{"formula": "Lu3Y5O12", "sg": "P1", "xc": "r²SCAN", "electron Frohlich coupling": 1.84, "electron polaron binding [meV]": 135, "electron polaron mass [m_e]": 0.73, "hole Frohlich coupling": 5.82, "mean longitudinal polar phonon [meV]": 72}
{"formula": "monoclinic BaLu6Ge7O24", "sg": "P21/m", "xc": "r²SCAN", "electron Frohlich coupling": 2.15, "electron polaron binding [meV]": 124, "electron polaron mass [m_e]": 0.64, "mean longitudinal polar phonon [meV]": 56}
{"formula": "orthorhombic RbKS", "sg": "Pnma", "xc": "r²SCAN+rVV10 and r²SCAN", "electron Frohlich coupling": 2.32, "electron polaron binding [meV]": 61, "electron polaron mass [m_e]": 0.50, "hole Frohlich coupling": 6.22, "mean longitudinal polar phonon [meV]": 25}
{"formula": "Ba2CuO2I", "sg": "P21/m", "xc": "r²SCAN+rVV10 and r²SCAN", "electron Frohlich coupling": 3.64, "electron polaron binding [meV]": 105, "electron polaron mass [m_e]": 2.7, "mean longitudinal polar phonon [meV]": 27}
{"formula": "trigonal BaSrZn2O2Te2", "sg": "P3m1", "xc": "r²SCAN", "electron Frohlich coupling": 0.940, "electron polaron binding [meV]": 30, "electron polaron mass [m_e]": 0.25, "hole Frohlich coupling": 1.69, "hole polaron binding [meV]": 55, "hole polaron mass [m_e]": 1.1}
{"formula": "trigonal Ba3CdTa2O9 (barium cadmium tantalate)", "sg": "P-3m1", "xc": "r²SCAN", "electron Frohlich coupling": 3.41, "electron polaron binding [meV]": 220, "mean longitudinal polar phonon [meV]": 62}
{"formula": "Y3BiO3", "sg": "C2/m", "xc": "r²SCAN", "electron Frohlich coupling": 1.78, "electron polaron binding [meV]": 79, "hole Frohlich coupling": 1.24, "hole polaron binding [meV]": 56, "mean longitudinal polar phonon [meV]": 43}
{"formula": "quartz-type boron orthophosphate", "xc": "r²SCAN", "electron Frohlich coupling": 1.50, "electron polaron binding [meV]": 202, "electron polaron mass [m_e]": 0.74, "hole Frohlich coupling": 4.14, "mean longitudinal polar phonon [meV]": 132}